Computed values

According to DFT-r2SCAN, the Cu-Ag compound Cu₃Ag in P4/nmm, #129 has a real part of the dielectric function at 633 nm of -12 and an imaginary relative permittivity (2nk) at 633 nm of 6.7.
According to DFT-r2SCAN, the Sr-Ag-Zn compound Sr₆Ag₅Zn in Cmmm, #65 has a real part of the dielectric function at 633 nm of -1.2 and an imaginary relative permittivity (2nk) at 633 nm of 6.5.
At the DFT-r2SCAN level, the La-Mg-Ni-Ag compound La₂Mg₄NiAg in Amm2, #38 shows a real part of the dielectric function at 633 nm of -10 and an imaginary relative permittivity (2nk) at 633 nm of 24.
At the DFT-r2SCAN level, the La-Ir-Al compound La₃Ir₂Al₄ in C2/m, #12 shows a real part of the dielectric function at 633 nm of -1.9 and an imaginary relative permittivity (2nk) at 633 nm of 18.
At the r²SCAN+rVV10 level, LaSbSe in P4/nmm shows an imaginary relative permittivity (2nk) at 633 nm of 3.9.
At the r²SCAN+rVV10 level, Sn4As3Se in C2/m shows a real part of the dielectric function at 633 nm of 3.4 and an imaginary relative permittivity (2nk) at 633 nm of 45.
At the DFT-r2SCAN level, HfNb2Mo in Immm shows a real part of the dielectric function at 633 nm of -0.62 and an imaginary relative permittivity (2nk) at 633 nm of 25.
According to DFT-r2SCAN, the Pd-Zn compound Pd₅Zn in Cmmm, #65 has a real part of the dielectric function at 633 nm of -14 and an imaginary relative permittivity (2nk) at 633 nm of 18.
At the DFT-r2SCAN level, Ca4RhZn3 in Pmm2 shows a real part of the dielectric function at 633 nm of -8.7 and an imaginary relative permittivity (2nk) at 633 nm of 11.
According to DFT-r2SCAN, the Ba-Pd-Sn compound Ba₃Pd₂Sn₃ in Cmcm, #63 has a real part of the dielectric function at 633 nm of 1.6 and an imaginary relative permittivity (2nk) at 633 nm of 14.
According to DFT-r2SCAN, the Y-Rh-Zn compound Y₅Rh₄Zn in P4/mmm, #123 has a real part of the dielectric function at 633 nm of -5.6 and an imaginary relative permittivity (2nk) at 633 nm of 11.
At the r²SCAN+rVV10 level, CaAgSn₂Se₄ (calcium silver tin selenide) in P2/m, #10 shows a real part of the dielectric function at 633 nm of 10 and an imaginary relative permittivity (2nk) at 633 nm of 5.5.
At the DFT-r2SCAN level, YPd₅As₂ (yttrium palladium arsenide) in Immm, #71 shows a real part of the dielectric function at 633 nm of -2.9 and an imaginary relative permittivity (2nk) at 633 nm of 14.
According to DFT-r2SCAN, HfRh₅Si (hafnium rhodium silicide) in P4/mmm, #123 has a real part of the dielectric function at 633 nm of -1.9 and an imaginary relative permittivity (2nk) at 633 nm of 19.
According to DFT-r2SCAN, the Ti-Rh-Ir compound TiRh₆Ir in Fm3̄m, #225 has a real part of the dielectric function at 633 nm of -28 and an imaginary relative permittivity (2nk) at 633 nm of 36.
According to DFT-r2SCAN, USbAs in P4/nmm has a real part of the dielectric function at 633 nm of 2.2 and an imaginary relative permittivity (2nk) at 633 nm of 19.